Calculated properties

DFT-r2SCAN predicts that alpha-Sr₂V₂O₇ [P1̄] has a root-mean-square displacement of Sr along one axis at 0 K of 0.044 Å, a root-mean-square displacement of V along one axis at 0 K of 0.041 Å and a root-mean-square displacement of O along one axis at 0 K of 0.064 Å.
DFT-r2SCAN predicts that As2 Ca1 [P2₁/m] has a root-mean-square displacement of Ca along one axis at 0 K of 0.053 Å and a root-mean-square displacement of As along one axis at 0 K of 0.045 Å.
r²SCAN+rVV10 gives BaCaTe2 [R-3m] a root-mean-square displacement of Ba along one axis at 0 K of 0.041 Å, a root-mean-square displacement of Ca along one axis at 0 K of 0.056 Å and a root-mean-square displacement of Te along one axis at 0 K of 0.041 Å.
DFT-r2SCAN predicts that Co6 Fe1 Ga5 [Cmmm] has a root-mean-square displacement of Fe along one axis at 0 K of 0.039 Å, a root-mean-square displacement of Co along one axis at 0 K of 0.040 Å and a root-mean-square displacement of Ga along one axis at 0 K of 0.038 Å.
r²SCAN+rVV10 predicts that Mg3Si2O5(OH)4 [P31m] has a root-mean-square displacement of Mg along one axis at 0 K of 0.050 Å, a root-mean-square displacement of H along one axis at 0 K of 0.144 Å, a root-mean-square displacement of Si along one axis at 0 K of 0.041 Å and a root-mean-square displacement of O along one axis at 0 K of 0.056 Å.
r²SCAN+rVV10 predicts that UO2(H2PO2)2·H2O [P21/c] has a root-mean-square displacement of U along one axis at 0 K of 0.035 Å, a root-mean-square displacement of H along one axis at 0 K of 0.148 Å, a root-mean-square displacement of P along one axis at 0 K of 0.058 Å and a root-mean-square displacement of O along one axis at 0 K of 0.073 Å.
DFT-r2SCAN predicts that Gd2ZnO4 [C2/m] has a root-mean-square displacement of Gd along one axis at 0 K of 0.031 Å, a root-mean-square displacement of Zn along one axis at 0 K of 0.052 Å and a root-mean-square displacement of O along one axis at 0 K of 0.057 Å.
DFT-r2SCAN predicts that Dy3 O7 Re1 [C222₁] has a root-mean-square displacement of Dy along one axis at 0 K of 0.030 Å, a root-mean-square displacement of Re along one axis at 0 K of 0.026 Å and a root-mean-square displacement of O along one axis at 0 K of 0.056 Å.
DFT-r2SCAN predicts that kyanite-type Al₂GeO₅ [P1̄] has a root-mean-square displacement of Al along one axis at 0 K of 0.042 Å, a root-mean-square displacement of Ge along one axis at 0 K of 0.032 Å and a root-mean-square displacement of O along one axis at 0 K of 0.049 Å.
DFT-r2SCAN predicts that Ca4 O6 Pt1 [R3̄c] has a root-mean-square displacement of Ca along one axis at 0 K of 0.047 Å, a root-mean-square displacement of Pt along one axis at 0 K of 0.026 Å and a root-mean-square displacement of O along one axis at 0 K of 0.058 Å.
r²SCAN+rVV10 predicts that Ca4As2Se [Fd-3m] has a root-mean-square displacement of Ca along one axis at 0 K of 0.055 Å, a root-mean-square displacement of As along one axis at 0 K of 0.047 Å and a root-mean-square displacement of Se along one axis at 0 K of 0.050 Å.
DFT-r2SCAN predicts that NaCl-type SnAs has a root-mean-square displacement of Sn along one axis at 0 K of 0.041 Å and a root-mean-square displacement of As along one axis at 0 K of 0.044 Å.
DFT-r2SCAN gives Cu1 P3 Sr2 Zn2 [P6₃/mmc] a root-mean-square displacement of Sr along one axis at 0 K of 0.041 Å, a root-mean-square displacement of Cu along one axis at 0 K of 0.045 Å, a root-mean-square displacement of Zn along one axis at 0 K of 0.047 Å and a root-mean-square displacement of P along one axis at 0 K of 0.050 Å.
DFT-r2SCAN gives lanarkite-type Pb₂O(SeO₄) a root-mean-square displacement of Pb along one axis at 0 K of 0.037 Å, a root-mean-square displacement of Se along one axis at 0 K of 0.042 Å and a root-mean-square displacement of O along one axis at 0 K of 0.073 Å.
DFT-r2SCAN gives Sr5(PO4)3Cl [P63/m] a root-mean-square displacement of Sr along one axis at 0 K of 0.041 Å, a root-mean-square displacement of P along one axis at 0 K of 0.041 Å, a root-mean-square displacement of O along one axis at 0 K of 0.062 Å and a root-mean-square displacement of Cl along one axis at 0 K of 0.057 Å.
DFT-r2SCAN gives Ga2 Ho3 Mn3 Si1 [P6̄2m] a root-mean-square displacement of Ho along one axis at 0 K of 0.034 Å, a root-mean-square displacement of Mn along one axis at 0 K of 0.046 Å, a root-mean-square displacement of Ga along one axis at 0 K of 0.042 Å and a root-mean-square displacement of Si along one axis at 0 K of 0.053 Å.